| Crystal | Space group | Case | Theory | Result |
|---|---|---|---|---|
| tetragonal Nb2Fe | I4/mmm | double counting: fixed, bands: r2scan, kelvin: 600 | r²SCAN+DMFT at 600 K with a fixed double counting, paramagnetic | max. long-lived local moment m_z (DMFT, PM phase) 0.70 μB; largest instantaneous local magnetic moment along one axis from DMFT 1.86 μB |
| monoclinic Cr12O17 | C2 | u: 4.7, double counting: following, bands: r2scan, kelvin: 600 | r²SCAN+DMFT at 600 K with U = 4.7 eV, paramagnetic | max. long-lived local moment m_z (DMFT, PM phase) 3.04 μB |